Q: What does GGA-PBEsol give for monoclinic VGaO$_4$ (space group P2/c, No. 13) (on the lattice of InVO4)?
A: The lowest optical phonon at the zone centre (negative if imaginary) is -76.35 cm⁻¹, the mean electronic relative permittivity is 7.431 and the long-wavelength refractive index (mean over directions) is 2.726.